Simulation summary

Task: estimate the hybrid DFT (HSE06) result for BaCu(SeO3)2 [Pmn21].
Answer: calculated band gap 3.43 eV

Q: What does DFT (r2SCAN) give for the neutral Na vacancy (V_{Na}) in KNaGdTaO₅ [P4/nmm] (Na-rich)?
A: The unrelaxed formation energy is 4.60 eV and the change of net moment is -1 μB.

Q: What does r2SCAN+rVV10 with HSE06 band edges give for substitutional W on the Sb site (W_{Sb}) in Ag₃SbSe₂S₂ [C2] (in the growth that favours it most) (remark: further charges may be stable)?
A: The formation energy with Fermi level in mid gap is 1.11 eV.

Q: What does r2SCAN with spin–orbit coupling give for electrons in Ba₃TiSn₂O₉ [P3̄m1]?
A: The highest power factor over relaxation time (300 K) is 11 ×10¹⁰ W/(m K² s), the highest power factor over relaxation time (600 K) is 17 ×10¹⁰ W/(m K² s) and the highest power factor over relaxation time (900 K) is 20 ×10¹⁰ W/(m K² s).

Q: What does DFT-PBEsol give for YGaGe [P6₃/mmc] (remark: without LO-TO splitting)?
A: The highest zone-center phonon is 269 cm-1.

Q: What does r2SCAN+rVV10 give for Lu₂SeS₂ [Immm]?
A: The calculated band gap is 2.04 eV.

Q: What does DFT (r2SCAN) give for HfTaC [Pnma]?
A: The elastic constant (C11) is 369 GPa, the elastic constant (C12) is 134 GPa, the elastic constant (C13) is 150 GPa, the elastic constant (C22) is 420 GPa, the elastic constant (C23) is 92.1 GPa and the elastic constant (C33) is 373 GPa.

Task: estimate the hybrid DFT (HSE06) result for La on Ca's site next to interstitial H in CaF2 [Fm-3m] (remark: the host may rearrange around La_Ca–H_i(-2); the host may rearrange around La_Ca(-2); some electrons of La_Ca(-2) may be the host's own; a lower state of La_Ca(-2) may be missing).
Answer: binding energy (positive if they attract) (Fermi level at the conduction band's bottom) 0.00 eV

Q: What does r2SCAN+rVV10 give for ordered InI₀.₂₅Br₀.₇₅ [Cmmm]?
A: The energy above hull is 77 meV/atom, the cohesive energy is 2.67 eV/atom, the density is 4.69 g/cm³ and the formation energy with spin-orbit coupling is -0.598 eV/atom.

Q: What does DFT (r2SCAN) give for Mg₂ZnN₂ [C2/m] (at 600 K)?
A: The cubic forces at classical thermal displacements percent of harmonic is 23, the four phonon percent of heat carrying phonons scattering is 16 and the tunnelling percent of conductivity is 14.

Q: What does r2SCAN with spin–orbit coupling give for Tl₂Te₃ (dithallium tritelluride) [C2/c] (remark: The undoped crystal's own electrons and holes change the coefficient by 10 μV/K or more up to 10¹⁸ per cm³ at 600 K and up to 10¹⁹ at 900 K, and the second set's often at heavier doping and lower temperature too. Those values, of which some even have their sign reversed, hang on the gap, and on giving electrons and holes the same relaxation time. r2SCAN usually makes a gap too narrow. HSE06 gives these bands a gap of 0.68 eV)?
A: The undoped conductivity over relaxation time (300 K) is 0.00011 ×10¹⁸ per Ω m s, the undoped conductivity over relaxation time (600 K) is 0.053 ×10¹⁸ per Ω m s and the undoped conductivity over relaxation time (900 K) is 0.58 ×10¹⁸ per Ω m s.

Q: What does DFT (r2SCAN) give for Zr2Rh on c-BN(001)?
A: The interface energy is 1.63 J/m².

Task: estimate the r2SCAN+rVV10 result for In₂SeS₂ [I4₁md].
Answer: rms displacement along one axis at 298 K (In) 0.149 Å, rms displacement along one axis at 298 K (Se) 0.197 Å and rms displacement along one axis at 298 K (S) 0.144 Å

Q: What does r2SCAN+rVV10 give for Rb₃Ca₂Br₃Cl₄ [Immm]?
A: The electron mass (along b) is 0.42 m_e, the electron mass (along a) is 0.43 m_e and the electron mass (along c) is 0.45 m_e.

Task: estimate the r2SCAN+rVV10 and r2SCAN result for GaGeSbSe [P3m1] (remark: signs depend on the cell's orientation).
Answer: piezoelectric strain coefficient (d15) -3.1 pC/N, piezoelectric strain coefficient (d22) 4.1 pC/N, piezoelectric strain coefficient (d31) 3.4 pC/N and piezoelectric strain coefficient (d33) -10.9 pC/N

Task: estimate the DFT-PBEsol result for CdSiF6 [R-3].
Answer: lowest optical phonon at the zone centre (negative if imaginary) 106.5 cm⁻¹, mean electronic relative permittivity 2.205, long-wavelength refractive index (mean over directions) 1.485 and birefringence (extraordinary less ordinary index) 0.008